formula & space group & system & functional & remark & result \\
\hline
RbFeOsP2 & I-4m2 & - & r2SCAN & - & states at the Fermi level per eV per atom of its element (Fe 3d) 0.97; states at the Fermi level per eV per atom of its element (Os 5d) 0.90; states at the Fermi level per eV per atom of its element (P 3p) 0.25 \\
monoclinic C4H10CaN2O10 & No. 15 & negative charge carriers (e⁻) & HSE06 + SOC & The electrons are so heavy that they may hop rather than move in bands, which the calculation assumes & Seebeck coefficient at 900 K (doping 1e+18 per cm³) -778 μV/K; Seebeck coefficient at 900 K (doping 1e+19 per cm³) -579 μV/K; Seebeck coefficient at 900 K (doping 1e+20 per cm³) -380 μV/K; Seebeck coefficient at 900 K (doping 1e+21 per cm³) -180 μV/K \\
orthorhombic Nb5Pt3 & No. 65 & - & PET-MAD-S 1.6 (machine-learned potential) & doubtful: it relaxed to a cell whose proportions differ from the given one's by over 8% & shear modulus (Hill average) 56.49 GPa; Young's modulus (Hill average) 154.0 GPa; Poisson's ratio (Hill average) 0.363; longitudinal speed of sound in a polycrystal 4.505 km/s; transverse speed of sound in a polycrystal 2.091 km/s; elastic Debye temperature 273.4 K \\
Y2Mn2B2C & C2/m & - & r2SCAN & - & elastic constant (C11) 266 GPa; elastic constant (C12) 57.6 GPa; elastic constant (C13) 58.5 GPa; elastic constant (C22) 232 GPa; elastic constant (C23) 85.3 GPa; elastic constant (C33) 232 GPa \\
Si46C25N19H10 glass (density 2.580 g/cm³) & - & - & r2SCAN & a learned potential made the glass & static dielectric constant 11.198 \\
Aurivillius-phase SrBi2Ta2O9 & Cmc21 & - & HSE06 & - & net magnetic moment 0.00 μB per atom \\
monoclinic Hf4IrNi3 & No. 6 & - & r2SCAN & - & states at the Fermi level per eV per atom of its element (Hf 5d) 0.77; states at the Fermi level per eV per atom of its element (Ni 3d) 0.27; states at the Fermi level per eV per atom of its element (Ir 5d) 0.18 \\
orthorhombic MnS5Sr2Zr & No. 36 & at T = 300 K & r2SCAN & - & lattice thermal conductivity 1.5 W/(m K); isotopically pure lattice thermal conductivity 1.5 W/(m K); lattice thermal conductivity in 100 nm grains 1.2 W/(m K); lattice thermal diffusivity 0.90 mm²/s; isochoric heat capacity 1.64 MJ/(m³ K); heat capacity weighted anharmonic linewidth percent of frequency 3.5 \\
tetragonal Au3Ba2CuSn4 & No. 115 & - & r2SCAN & - & states at the Fermi level per eV per atom of its element (Ba 5d) 0.42; states at the Fermi level per eV per atom of its element (Cu 3d) 0.13; states at the Fermi level per eV per atom of its element (Au 5d) 0.10; states at the Fermi level per eV per atom of its element (Sn 5s) 0.064; states at the Fermi level per eV per atom of its element (Sn 5p) 0.51 \\
monoclinic Al5Ga3N8 & No. 6 & Pm chemical order, 58% hetero-pairs & SevenNet-0+D3(BJ) (machine-learned potential) & - & formation energy -1.20 eV per atom \\
Na2PuTiSe4 & P2/m & - & HSE06 & - & calculated least direct gap 1.58 eV \\
Ta5NbC3 & P3m1 & - & r2SCAN+D3(BJ)-ATM & - & formation energy -0.71 eV per atom \\